Computed values

The (001) face of AsNbNi in Pnma, No. 62 (10.8-Å-thick slab) was studied in SG4 (remark: doubtful: it includes the strain energy of another functional's geometry), where its surface energy per unit area equals 2.1 J/m².
Within r2SCAN meta-GGA, the (110) surface of CsCl-type CsI in Pm-3m is found to have a surface energy per unit area of 0.1 J/m².
Within r2SCAN+rVV10, the (0001) face of Bi3Se4 in R-3m, No. 166 (Se termination above Bi) is found to have a surface energy per unit area of 0.1 J/m².
Within r2SCAN meta-GGA, the (111) surface of Na2Mo2O7 in Cmce is found to have a surface energy per unit area of 0.5 J/m².
The (100) surface of CsSbSe2 in P21/c (ending in Sb over Se) was studied in r2SCAN+rVV10, where its surface energy per unit area equals 0.2 J/m².
The (103) face of AlGaRu in I4mm, No. 107 was studied in r2SCAN meta-GGA, where its surface energy per unit area equals 1.9 J/m².
The (40-1) face of η2-AlCu in C2/m, No. 12 was studied in r2SCAN meta-GGA, where its surface energy per unit area equals 1.5 J/m².
The (112) face of tetragonal diplatinum silicide was studied in r2SCAN meta-GGA, where its surface energy per unit area equals 1.5 J/m².